DFT results

When Bi on Ge's site in GeSe2 [Fdd2] is calculated with the study of a defect (r2SCAN+rVV10, along one configuration coordinate), the width of the defect's emission band at half its height, at 300 K is 0.30 eV and the defect's Huang-Rhys factor is 14.9.